DFT (PBEsol) gives Pt2Ti2GeSi (space group #160) an incompressibility of 174 GPa.